GGA-PBEsol gives NiGaAl (F-43m) a mean energy of a set of vacancies of 1.76 eV.

r²SCAN gives ZrNi2Cu3 (Imm2) a mean energy of a set of vacancies of 1.45 eV.

r²SCAN predicts that ScNiZn (Pnma) has a mean energy of a set of vacancies of 1.30 eV.

r²SCAN predicts that LaYNi10 (Pmmm, No. 47) has a mean energy of a set of vacancies of 1.26 eV.

r²SCAN gives TbZnGe (P6_3/mmc, No. 194) a mean energy of a set of vacancies of 1.59 eV.

r²SCAN predicts that NiRu3Al4 (P4/mmm, No. 123) has a mean energy of a set of vacancies of 1.97 eV.

r²SCAN predicts that Sc2Zr3Si3 (P63/mcm) has a mean energy of a set of vacancies of 2.76 eV.